When HgNaRbF6 in No. 149 is calculated with DFT (PBEsol) (remark: doubtful: the cell is unstable against strain in DFT), the longitudinal speed of sound in a polycrystal is 2.714 km/s, the transverse speed of sound in a polycrystal is 1.287 km/s and the elastic Debye temperature is 160.5 K. We ran PET-OMAD-S (machine-learned potential) on Mg2Ca6O in No. 225 and found that its longitudinal speed of sound in a polycrystal is 4.762 km/s, its transverse speed of sound in a polycrystal is 2.534 km/s and its elastic Debye temperature is 274.5 K. We ran BEEF-vdW on Al4Cu2AsPSe4 in No. 21 and found that its longitudinal speed of sound in a polycrystal is 5.138 km/s, its transverse speed of sound in a polycrystal is 2.790 km/s and its elastic Debye temperature is 328.1 K. When Zr2CrFe3 in R-3m is calculated with DFT (PBEsol) (remark: not the ground state), the longitudinal speed of sound in a polycrystal is 5.819 km/s, the transverse speed of sound in a polycrystal is 2.769 km/s and the elastic Debye temperature is 388.0 K. When ZnAl3Au2 in No. 224 is calculated with MACE-MPA-0 (machine-learned potential), the longitudinal speed of sound in a polycrystal is 4.098 km/s, the transverse speed of sound in a polycrystal is 1.932 km/s and the elastic Debye temperature is 243.9 K. We ran MACE-MPA-0 (machine-learned potential) on Al4MgLa in No. 216 (remark: doubtful: the cell is unstable against strain in DFT) and found that its longitudinal speed of sound in a polycrystal is 4.789 km/s, its transverse speed of sound in a polycrystal is 2.217 km/s and its elastic Debye temperature is 269.9 K. We ran DFT (PBEsol) on Ga3Co7 in No. 12 and found that its longitudinal speed of sound in a polycrystal is 5.627 km/s, its transverse speed of sound in a polycrystal is 2.670 km/s and its elastic Debye temperature is 400.7 K. When Lu4SiGe3S4 in No. 121 is calculated with DFT (PBEsol), the longitudinal speed of sound in a polycrystal is 4.719 km/s, the transverse speed of sound in a polycrystal is 2.792 km/s and the elastic Debye temperature is 346.1 K. We ran DFT (PBEsol) on BiPb2Zn2AsSb2 in No. 1 and found that its longitudinal speed of sound in a polycrystal is 3.043 km/s, its transverse speed of sound in a polycrystal is 1.554 km/s and its elastic Debye temperature is 164.3 K. We ran DFT (PBEsol) on HgZn3Cu4La2 in No. 21 and found that its longitudinal speed of sound in a polycrystal is 3.565 km/s, its transverse speed of sound in a polycrystal is 1.377 km/s and its elastic Debye temperature is 176.5 K. We ran DFT (PBEsol) on Ga4InAgTeS3Se4 in No. 8 and found that its longitudinal speed of sound in a polycrystal is 3.527 km/s, its transverse speed of sound in a polycrystal is 1.879 km/s and its elastic Debye temperature is 215.2 K. When NiFeSi2 in No. 123 is calculated with DFT (PBEsol), the longitudinal speed of sound in a polycrystal is 6.366 km/s, the transverse speed of sound in a polycrystal is 2.609 km/s and the elastic Debye temperature is 399.9 K. When Be8HfZr3 in Fmmm is calculated with DFT (PBEsol), the longitudinal speed of sound in a polycrystal is 6.846 km/s, the transverse speed of sound in a polycrystal is 4.241 km/s and the elastic Debye temperature is 589.1 K. We ran DFT (PBEsol) on Ga3Pu in No. 221 and found that its longitudinal speed of sound in a polycrystal is 4.061 km/s, its transverse speed of sound in a polycrystal is 2.439 km/s and its elastic Debye temperature is 304.0 K. We ran DFT (PBEsol) on Sr2Li2AsP in No. 26 and found that its longitudinal speed of sound in a polycrystal is 4.764 km/s, its transverse speed of sound in a polycrystal is 2.881 km/s and its elastic Debye temperature is 339.3 K. When GaAl3Zn4Y2 in No. 21 is calculated with DFT (PBEsol), the longitudinal speed of sound in a polycrystal is 5.456 km/s, the transverse speed of sound in a polycrystal is 3.193 km/s and the elastic Debye temperature is 404.2 K. When hexagonal close-packed rubidium is calculated with DFT (PBEsol), the longitudinal speed of sound in a polycrystal is 1.536 km/s, the transverse speed of sound in a polycrystal is 0.654 km/s and the elastic Debye temperature is 49.74 K. In the lab, Rb (bcc, Im-3m) shows a longitudinal speed of sound of 1430 m/s (293 K), a transverse speed of sound of 770 m/s and a Debye temperature of 56 K (low-temperature value). When AlGa3Sb3As in No. 6 is calculated with PET-OMat-S (machine-learned potential), the longitudinal speed of sound in a polycrystal is 4.192 km/s, the transverse speed of sound in a polycrystal is 2.448 km/s and the elastic Debye temperature is 264.4 K. We ran r2SCAN meta-GGA on VMo2N3 in R32 and found that its longitudinal speed of sound in a polycrystal is 8.971 km/s, its transverse speed of sound in a polycrystal is 5.186 km/s and its elastic Debye temperature is 806.2 K. We ran DFT (PBEsol) on Pd8MnV2 in No. 12 (remark: doubtful) and found that its longitudinal speed of sound in a polycrystal is 5.221 km/s, its transverse speed of sound in a polycrystal is 2.641 km/s and its elastic Debye temperature is 364.3 K. When SnCdNa2Se3S in No. 1 is calculated with DFT (PBEsol), the longitudinal speed of sound in a polycrystal is 2.869 km/s, the transverse speed of sound in a polycrystal is 1.282 km/s and the elastic Debye temperature is 140.2 K. When Pd4Ag4AlGa in Cmmm is calculated with DFT (PBEsol), the longitudinal speed of sound in a polycrystal is 4.564 km/s, the transverse speed of sound in a polycrystal is 2.229 km/s and the elastic Debye temperature is 301.2 K. We ran MACE-MPA-0 (machine-learned potential) on AuCaBa3 in No. 221 and found that its longitudinal speed of sound in a polycrystal is 2.384 km/s, its transverse speed of sound in a polycrystal is 1.283 km/s and its elastic Debye temperature is 112.5 K.